First-principles data

## Ba8Pd3Pt [R-3m]
r²SCAN+rVV10 results
bulk modulus K: 14 GPa

## Hf2ZrC3 [Pnma]
r2SCAN meta-GGA results
calculated band-gap energy: 0.00 eV

## calcite-type iron(III) borate [R-3c]
BLYP results
calculated band-gap energy: 0.74 eV

## Sc2RhAg [P4/mmm]
r2SCAN meta-GGA results
wavelength of the dip in reflectivity: 530 nm
reflectance at the local minimum of the reflection spectrum: 33 %

## CsGdHgTe3 [Cmcm]
r²SCAN+rVV10 shifted to the HSE06 gap results
zero-frequency electronic refractive index: 2.69
electronic part of the relative permittivity (εel): 7.22
real part of the complex refractive index at 589 nm: 3.14
Δn (long-wavelength limit): 0.255
Δn at 589 nm: 0.427
absorption threshold for vertical transitions at α = 1 μm⁻¹: 1.91 eV

## gallium orthovanadate [C2/m], vacant Ga site
r²SCAN with HSE06 band edges results
remark: further charges may be stable
transition level ε(+2/+3) measured from the VBM: 0.66 eV
transition level ε(+2/+3) measured down from the CBM: 3.05 eV
transition level ε(+1/+2) measured from the VBM: 0.95 eV
transition level ε(+1/+2) measured down from the CBM: 2.76 eV
transition level ε(-3/+1) measured from the VBM: 1.51 eV
transition level ε(-3/+1) measured down from the CBM: 2.20 eV

## film of rock-salt NdN(100) on cubic SrO(100)
r²SCAN+rVV10 results
interfacial work of separation: 1.71 J/m^2
smallest cross-interface atomic separation: 2.57 angstrom
interface dipole potential: 1.32 eV

## CsAuSiS3 [C2/m]
r²SCAN+rVV10 results
density-of-states mass of conduction electrons: 0.77 m₀
conduction-band effective DOS at 300 K: 1.7e+19 cm⁻³
spacing of the two lowest CBs: 0.57 eV
effective mass of holes: 1.1 m₀
mdh*: 1.1 m₀
Nv at 300 K: 2.7e+19 cm⁻³

## BiGa2Ge4SbTe12 [P1]
r²SCAN+rVV10 results
enthalpy of formation: -0.16 eV atom⁻¹

## CaAu2Si2 [I4/mmm]
r2SCAN meta-GGA results
bandwidth of hyperbolic dispersion: 0.00 eV
L*: 71
a* (+ red, − green): 2
smallest eigenvalue of the plasma frequency tensor: 5.49 eV
intermediate-to-maximum principal plasma frequency ratio: 0.89
integrated solar absorptance A_sol of an optically flat surface: 44 %

## CuNbO3 [C2/m]
DFT (PBEsol) results
remark: without LO-TO splitting
maximum zone-center phonon frequency (no LO-TO splitting): 877 cm-1

## Sc3Sn [Pm-3m]
r2SCAN meta-GGA results
Fermi-level density of states g(EF) in the presence of SOC: 0.63 per eV per atom

## Zr2Ru [P-3m1], at the lattice parameters of Ta2Ru
HSE06 hybrid DFT results
average DOS within approximately ±0.2 eV of the Fermi level: 0.868 states/eV per atom

## TaRh2Ir [P4/mmm]
r2SCAN meta-GGA results
remark: metallic, and in good metals electrons carry most of the heat
ratio of bulk modulus to shear modulus: 1.66
longitudinal sound velocity: 5.79 km/s
S-wave velocity VS: 3.35 km/s
average sound velocity: 3.72 km/s
Debye temp.: 453 K
κL,min: 1.2 W/mK

## Fe2Ni [I4/mmm], (101) slab
DFT (PBEsol) results
specific surface energy: 2.87 J/m^2

## RhSbSe [P213]
r²SCAN + spin-orbit coupling results
remark: The undoped crystal's own electrons and holes change the coefficient by 10 μV/K or more up to 10¹⁹ per cm³ at 900 K, and the second set's often at heavier doping and lower temperature too. Those values hang on the gap, and on giving electrons and holes the same relaxation time. r2SCAN usually makes a gap too narrow. HSE06 gives these bands a gap of 1.13 eV
S_undoped(600 K) with DOS scattering: 613 μV K⁻¹
S_undoped(900 K) with DOS scattering: 359 μV K⁻¹